Formula & Symmetry & Theory & Result \\
\hline
Y-Ni-Cu-Zn compound YNi$_2$Cu$_2$Zn & Cmmm, #65 & r2SCAN & unit cell volume 171.1 Å³; number of formula units Z 2 \\
InAl$_3$P$_3$As & P3m1, #156 & MACE-MPA-0 (machine-learned potential) & unit cell volume 182.2 Å³; number of atoms in the cell 8 \\
sodium potassium sulfide Na$_2$KS$_3$ & Amm2, #38 & PET-MAD-S 1.6 (machine-learned potential) & unit cell volume 601.8 Å³; number of formula units Z 4 \\
molybdenum difluoride dioxide & P$\bar{3}$, #147 & r2SCAN & unit cell volume (30 atoms) 475.5 Å³ \\
Li2Ba3I8 & C2/m & r²SCAN+rVV10 & unit cell volume (Z = 2) 1180 Å³; volume per atom 45.38 Å³ \\
AlBNP & P3m1, #156 & WC & unit cell volume 45.83 Å³; number of formula units Z 1 \\
A15 Nb$_3$Ir & - & r2SCAN & unit cell volume 136.5 Å³; number of formula units Z 2 \\
Mg-Y compound Mg$_3$Y & Pm$\bar{3}$m, #221 & r2SCAN & unit cell volume (Z = 1) 101.6 Å³ \\
Ti$_2$MnFeNi$_2$Al$_2$ & P$\bar{4}$m2, #115 & MACE-MPA-0 (machine-learned potential) & unit cell volume 99.30 Å³; number of atoms in the cell 8 \\
yttrium scandium indium nitride Y$_3$ScIn$_2$N$_6$ & Pmmm, #47 & r2SCAN & unit cell volume (12 atoms) 162.8 Å³ \\
lithium bismuth vanadium oxide Li$_2$BiVO$_6$ & R3, #146 & PET-MAD-S 1.6+D3(BJ) (machine-learned potential) & unit cell volume (hexagonal axes) 304.3 Å³; number of formula units Z 3; volume per atom 10.14 Å³ \\
Rb4TiO4 & P-1 & r2SCAN & unit cell volume 385.7 Å³; number of atoms in the cell 18 \\
Cs4TeHI & I4mm & HSE06 & unit cell volume 679.2 Å³; number of atoms in the cell 14; volume per atom 48.51 Å³ \\
Au-Cu-In compound AuCu$_6$In & P$\bar{6}$m2, #187 & r2SCAN & unit cell volume (Z = 1) 107.6 Å³; volume per atom 13.45 Å³ \\
ScPdP & F-43m & r2SCAN & unit cell volume (Z = 4) 213.6 Å³ \\
yttrium hafnate & P2$_1$, #4 & r2SCAN & unit cell volume (22 atoms) 277.2 Å³ \\
potassium strontium phosphide KSrP & F$\bar{4}$3m, #216 & r2SCAN & unit cell volume 406.3 Å³; number of formula units Z 4; volume per atom 33.86 Å³ \\
Mo-Pt-Zn compound MoPt$_{14}$Zn & P4/mmm, #123 & r2SCAN & unit cell volume (16 atoms) 242.2 Å³ \\
moganite (silica) & - & non-SCC DFTB (tight binding) & unit cell volume (36 atoms) 451.7 Å³ \\
GdAlO3 perovskite & Pnma & PBE & unit cell volume 213.0 Å³; number of formula units Z 4; volume per atom 10.65 Å³ \\
GeSiO$_4$ & Cmmm, #65 & PET-MAD-S 1.6+D3(BJ) (machine-learned potential) & unit cell volume (12 atoms) 101.7 Å³ \\
Ta-Ir-Al compound TaIr$_2$Al$_3$ & P4/mmm, #123 & r2SCAN & unit cell volume (6 atoms) 86.79 Å³ \\
lead titanium oxide Pb$_2$TiO$_4$ & I4/mmm, #139 & r2SCAN & unit cell volume (Z = 2) 196.8 Å³ \\
Ca$_4$CrIrV$_2$O$_{12}$ & P$\bar{1}$, #2 & r²SCAN+U & unit cell volume (Z = 1) 216.2 Å³; volume per atom 10.81 Å³ \\
lanthanum titanium nitride LaTiN$_2$ & Pnma, #62 & PBEsol & unit cell volume (16 atoms) 212.3 Å³; volume per atom 13.27 Å³ \\
NbSnSeTe$_3$ & P3m1, #156 & rVV10 & unit cell volume 174.0 Å³; number of atoms in the cell 6 \\
TiAl3-type TaPd$_3$ & - & PBEsol & unit cell volume (Z = 2) 119.4 Å³ \\
europium(III) fluoride & Pnma, #62 & HSE06+D3 & unit cell volume (16 atoms) 201.3 Å³; volume per atom 12.58 Å³ \\
L12 TaRh$_3$ & Pm$\bar{3}$m, #221 & r²SCAN+rVV10 & unit cell volume 57.16 Å³; number of formula units Z 1 \\
tin zinc sulfide SnZnS$_2$ & P3m1, #156 & r2SCAN & unit cell volume 92.96 Å³; number of atoms in the cell 4 \\
Cr-Ru-Ir compound CrRuIr$_2$ & Pmm2, #25 & r2SCAN & unit cell volume (4 atoms) 54.44 Å³; volume per atom 13.61 Å³ \\
La-Cu-Ga compound La$_6$CuGa$_5$ & Cmmm, #65 & r2SCAN & unit cell volume (Z = 2) 638.2 Å³; volume per atom 26.59 Å³ \\